- C$_{14}$H$_{18}$N$_2$O$_4$ [P$\bar{1}$]: r2SCAN+rVV10 E$_f$ -0.3 eV atom⁻¹
- Hf$_2$ZrFe [Cmcm]: r²SCAN Hf 5d orbital occupancy per atom 3.1, occupied Hf 5d band center relative to the Fermi level -1.77 eV, Zr 4d orbital occupancy per atom 3.1, occupied Zr 4d band center relative to the Fermi level -1.59 eV, Fe 3d orbital occupancy per atom 6.9, occupied Fe 3d band center relative to the Fermi level -2.04 eV
- NbPdGa [P-6m2]: PET-OMat-S (machine-learned potential) E$_f$ -0.4 eV atom⁻¹
- α-molybdenum digermanide (102): RPBE workfunction 4.3 eV